| crystal | space group | system | method | remark | result |
|---|---|---|---|---|---|
| Ti2WAl2 | C2/m | -1.2% (001) biaxial strain | EAM (force field) | doubtful: it relaxed to a cell whose proportions differ from the given one's by over 8% | energy difference ΔE with respect to the unstrained lattice 2.684 meV/atom; avg. in-plane stress (+ = tension) -2.030 GPa |
| sodium indate | R-3m | under uniaxial strain of -0.8% in the [1-100] direction | PBEsol+D3 | - | energy difference ΔE with respect to the unstrained lattice 0.493 meV/atom; σ (uniaxial, tension positive) -1.591 GPa |
| CsKPbF6 | P3m1 | (0001) in-plane biaxial strain of -3%, no out-of-plane cell relaxation | r2SCAN meta-GGA | - | energy difference ΔE with respect to the unstrained lattice 7.216 meV/atom; avg. in-plane stress (+ = tension) -2.314 GPa |
| Cs2GeP2 | Ibam | -2.4% biaxial strain in the (100) plane | r2SCAN meta-GGA | - | energy difference ΔE with respect to the unstrained lattice 7.175 meV/atom; avg. in-plane stress (+ = tension) -1.409 GPa |
| CuHg2AlSe4 | Cm | uniaxial ε_[001] = +2%, ε_⊥ = 0 | SG4 | - | energy difference ΔE with respect to the unstrained lattice 1.842 meV/atom; σ (uniaxial, tension positive) 1.192 GPa |
| K2Ag2ThS4 | C2/m | +1.6% uniaxial strain along [100], other dimensions held | DFT (PBEsol) | - | energy difference ΔE with respect to the unstrained lattice 1.609 meV/atom; σ (uniaxial, tension positive) 1.314 GPa |
| K2Li2HfS4 | C2/m | strained +3.38% in shear between [010] and [001] | DFT (PBEsol) | - | energy difference ΔE with respect to the unstrained lattice 1.145 meV/atom; tangential stress 0.519 GPa |
| ordered Ge0.7Si0.3 | R3m | +0.8% (11-20) biaxial strain | DFT (PBEsol) | - | energy difference ΔE with respect to the unstrained lattice 1.503 meV/atom; avg. in-plane stress (+ = tension) 1.362 GPa |
| Ba2MnTeO6 | Fm-3m | +1.5% biaxial strain in the (001) plane, other dimensions held | HSE06 hybrid DFT | not the ground state; doubtful: two programs disagree under PBEsol | energy difference ΔE with respect to the unstrained lattice 5.204 meV/atom |
| Al2NP | P3m1 | +1% (0001) biaxial strain | r2SCAN meta-GGA | - | energy difference ΔE with respect to the unstrained lattice 2.008 meV/atom; avg. in-plane stress (+ = tension) 2.199 GPa |
| CaB2F8 | P-3m1 | +1.6% (0001) biaxial strain | DFT-LDA | - | energy difference ΔE with respect to the unstrained lattice 1.983 meV/atom; avg. in-plane stress (+ = tension) 1.872 GPa |
| Sc4Hf2TlIn | P4/mmm | +0.75% (001) biaxial strain | PET-OMAD-S (machine-learned potential) | - | energy difference ΔE with respect to the unstrained lattice 0.377 meV/atom; avg. in-plane stress (+ = tension) 0.365 GPa |
| B4PAsSb2 | I-42m | (001) in-plane biaxial strain of +3%, no out-of-plane cell relaxation | TM | - | energy difference ΔE with respect to the unstrained lattice 24.13 meV/atom; avg. in-plane stress (+ = tension) 8.159 GPa |
| GaAl2B2N5 | R3m | -1.5% (0001) biaxial strain | PET-OMat-S (machine-learned potential) | - | energy difference ΔE with respect to the unstrained lattice 6.763 meV/atom; avg. in-plane stress (+ = tension) -8.119 GPa |
| lead zirconate | P2_1/m | under uniaxial strain of -1.2% in the [010] direction | DFT (PBEsol) | - | energy difference ΔE with respect to the unstrained lattice 1.033 meV/atom; σ (uniaxial, tension positive) -1.831 GPa |
| IrCo5 | P-62m | strained +3.6% in shear between [1-100] and [0001] | MACE-MPA-0 (machine-learned potential) | - | energy difference ΔE with respect to the unstrained lattice 3.951 meV/atom; tangential stress 3.026 GPa |
| CaGa4O7 | C2/c | strained +3% in shear between [100] and [010] | GFN1-xTB (tight binding) | - | energy difference ΔE with respect to the unstrained lattice 0.883 meV/atom; tangential stress 0.713 GPa |
| CaPdPO6 | P312 | (0001) in-plane biaxial strain of -3.6%, no out-of-plane cell relaxation | r2SCAN+rVV10 | - | energy difference ΔE with respect to the unstrained lattice 45.54 meV/atom; avg. in-plane stress (+ = tension) -18.69 GPa |
| HfScCu2Si2 | P2_1/m | +2.4% (100) biaxial strain | r2SCAN meta-GGA | doubtful | energy difference ΔE with respect to the unstrained lattice 15.46 meV/atom |
| Al2BAs3 | I-4m2 | -1.5% (001) biaxial strain | PET-OMAD-S+D3(BJ) (machine-learned potential) | - | energy difference ΔE with respect to the unstrained lattice 3.722 meV/atom; avg. in-plane stress (+ = tension) -2.122 GPa |
| BaMg2SeS2 | Immm | under uniaxial strain of -1.5% in the [001] direction | DFT (PBEsol) | - | energy difference ΔE with respect to the unstrained lattice 1.473 meV/atom; σ (uniaxial, tension positive) -1.345 GPa |
| Mo5Ge3 | I4/mcm | uniaxial ε_[110] = -2.25%, ε_⊥ = 0 | PET-OMat-S (machine-learned potential) | - | energy difference ΔE with respect to the unstrained lattice 9.493 meV/atom; σ (uniaxial, tension positive) -9.168 GPa |
| AlGaSb2O8 | P2 | -1% biaxial strain in the (001) plane | PET-OMat-S (machine-learned potential) | - | energy difference ΔE with respect to the unstrained lattice 2.373 meV/atom; avg. in-plane stress (+ = tension) -3.643 GPa |
| strontium orthogermanate | I4/mmm | (001) in-plane biaxial strain of +1.5%, no out-of-plane cell relaxation | r2SCAN meta-GGA | - | energy difference ΔE with respect to the unstrained lattice 4.692 meV/atom; avg. in-plane stress (+ = tension) 4.093 GPa |
| Mg2Hf2SbAs | Cmcm | -1% biaxial strain in the (001) plane | PET-OMat-S (machine-learned potential) | - | energy difference ΔE with respect to the unstrained lattice 2.134 meV/atom; avg. in-plane stress (+ = tension) -1.585 GPa |
| CdHg5S2Se4 | P1 | -1% (001) biaxial strain | r2SCAN+D3(BJ) | - | energy difference ΔE with respect to the unstrained lattice 1.255 meV/atom; avg. in-plane stress (+ = tension) -0.720 GPa |
| Na3WO3F3 | R3 | under uniaxial strain of +1.2% in the [0001] direction | DFT-LDA | - | energy difference ΔE with respect to the unstrained lattice 0.212 meV/atom; σ (uniaxial, tension positive) 0.668 GPa |
| BaCu2SiSe4 | I222 | under uniaxial strain of +0.8% in the [100] direction | SevenNet-0 (machine-learned potential) | - | energy difference ΔE with respect to the unstrained lattice 0.261 meV/atom; σ (uniaxial, tension positive) 0.415 GPa |
| Co2Al5 | P6_3/mmc | +1.6% (11-20) biaxial strain | EAM (force field) | doubtful: the cells may differ in a second way, such as a distortion that only some of them made, so their differences needn't come from the stated change | energy difference ΔE with respect to the unstrained lattice -7.986 meV/atom; avg. in-plane stress (+ = tension) -2.093 GPa |
| ordered In0.4Al0.6N | R3m | +1% (0001) biaxial strain | DFT (PBEsol) | - | energy difference ΔE with respect to the unstrained lattice 2.692 meV/atom; avg. in-plane stress (+ = tension) 3.430 GPa |
| Cd2ZnTe3 | P3m1 | (0001) in-plane biaxial strain of +1%, no out-of-plane cell relaxation | DFT (PBEsol) | - | energy difference ΔE with respect to the unstrained lattice 1.935 meV/atom; avg. in-plane stress (+ = tension) 0.947 GPa |
| α-ZnP2 | P43212 | +3% biaxial strain in the (001) plane, other dimensions held | PET-OMat-S (machine-learned potential) | - | energy difference ΔE with respect to the unstrained lattice 16.97 meV/atom; avg. in-plane stress (+ = tension) 4.187 GPa |